Task: estimate the r²SCAN result for Y10NiAl3 (P63/mmc).
Answer: cell volume (Z = 2) 770.3 Å³

Task: estimate the BEEF-vdW result for LuIr2 (Fd-3m).
Answer: cell volume (24 atoms) 428.6 Å³ and volume per atom 17.86 Å³

Task: estimate the r²SCANh result for Cs2PdAs2 (Cmcm).
Answer: cell volume 686.2 Å³ and number of atoms in the cell 20

Task: estimate the r²SCAN result for CaBe4CN2 (Amm2).
Answer: cell volume (16 atoms) 134.4 Å³

Q: What does r²SCAN give for Ba3ScRhBi4 (P212121)?
A: The cell volume (Z = 4) is 1287 Å³.

Q: What does PBEsol give for ZnHfN2 (I41/amd)?
A: The cell volume (16 atoms) is 177.9 Å³.

Q: What does r²SCAN+rVV10 give for ZrNbTe4 (C2/m)?
A: The cell volume (12 atoms) is 345.1 Å³ and the volume per atom is 28.76 Å³.

Task: estimate the PBEsol result for Nb2MoGa2 (P4/mbm).
Answer: cell volume 159.1 Å³, number of atoms in the cell 10 and volume per atom 15.91 Å³

Task: estimate the r²SCAN result for WSnO4 (Pnna).
Answer: cell volume (24 atoms) 330.7 Å³ and volume per atom 13.78 Å³

Task: estimate the r²SCAN result for ReCN (P-3m1).
Answer: cell volume (6 atoms) 56.40 Å³

Task: estimate the r²SCAN result for Po (R-3m) (remark: doubtful).
Answer: cell volume (hexagonal axes) 111.2 Å³ and number of atoms in the cell 3

Task: estimate the PET-OMat-S (machine-learned potential) result for beta-ZrSi (Cmcm).
Answer: cell volume 141.6 Å³ and number of formula units Z 4

Q: What does PET-MAD-S 1.6 (machine-learned potential) give for TiTaAl6 (Cmmm)?
A: The cell volume is 249.6 Å³ and the number of atoms in the cell is 16.

Q: What does rev-vdW-DF2 give for NiSnCl6 (R3)?
A: The cell volume (hexagonal axes) is 569.0 Å³, the number of formula units Z is 3 and the volume per atom is 23.71 Å³.

Task: estimate the PBE result for B2 RhIn.
Answer: cell volume 33.94 Å³, number of atoms in the cell 2 and volume per atom 16.97 Å³

Q: What does r²SCAN give for CdZn2Se3 (Cc)?
A: The cell volume (Z = 4) is 590.4 Å³.